With LDA, we obtain for MgSe2 in Pnnm a cell volume (Z = 2) of 132.4 Å³. Calculations on fcc Fe in Fm-3m with LDA (remark: not the ground state; doubtful) yield a cell volume (4 atoms) of 38.64 Å³. With r2SCAN+rVV10, we obtain for PbTeSe$_3$ in R3c a cell volume (hexagonal axes, Z = 6) of 963.0 Å³. Calculations on V3HfCN3 in I4mm with GGA-PBEsol yield a cell volume (16 atoms) of 150.4 Å³. Calculations on LaIr$_2$Si$_2$ in P4/nmm with PET-MAD-S 1.6 (machine-learned potential) yield a cell volume of 176.4 Å³, a number of formula units Z of 2 and a volume per atom of 17.64 Å³. With r²SCAN, we obtain for Ta$_5$GeSi$_2$ in I4/mcm a cell volume (32 atoms) of 512.0 Å³ and a volume per atom of 16.00 Å³. Calculations on Mn$_4$GaSn$_3$ in R3 with r²SCAN yield a cell volume (hexagonal axes, 24 atoms) of 433.8 Å³ and a volume per atom of 18.07 Å³. Calculations on PdNiSi$_2$ in P2$_1$/m with GGA-PBEsol yield a cell volume (Z = 2) of 106.3 Å³. Calculations on AuLiTe$_4$ in P2/c with GGA-PBEsol yield a cell volume of 328.7 Å³, a number of atoms in the cell of 12 and a volume per atom of 27.39 Å³. Calculations on LaCuO$_2$ in P6$_3$/mmc with PET-MAD-S 1.6 (machine-learned potential) yield a cell volume of 143.4 Å³ and a number of formula units Z of 2. Calculations on ZrGa$_6$ in Fm-3m with LDA yield a cell volume of 497.3 Å³ and a number of atoms in the cell of 28. Calculations on Ca$_2$CuO$_3$ (dicalcium cuprate) in Immm with rev-vdW-DF2 yield a cell volume (Z = 2) of 149.3 Å³. With GGA-PBEsol, we obtain for BaPdTe in Fdd2 a cell volume (24 atoms) of 682.2 Å³ and a volume per atom of 28.42 Å³. Calculations on CaI$_2$ (calcium diiodide) in P-3m1 with B3LYP (remark: it relaxed far from the starting structure) yield a cell volume (Z = 1) of 203.8 Å³. Calculations on F in R-3m with LDA (remark: doubtful: the pseudopotential, basis or grid may have caused an error) yield a cell volume (hexagonal axes, 6 atoms) of 66.72 Å³. With LDA, we obtain for pyrite-type platinic oxide a cell volume of 113.5 Å³ and a number of formula units Z of 4.